First-principles data

Compound  Symmetry  Theory  Number of electrons in occupied 5p states per Cs atom  Mean energy of the filled cesium 5p states measured from the valence band edge [eV]  Number of electrons in occupied 4p states per Rb atom  Mean energy of the filled rubidium 4p states measured from the valence band edge [eV]  Number of electrons in occupied 4d states per Ag atom  Mean energy of the filled silver 4d states measured from the valence band edge [eV]
CsRbAgBi  P21/m  r2SCAN+rVV10  6.0  -9.63  6.0  -12.03  9.9  -3.85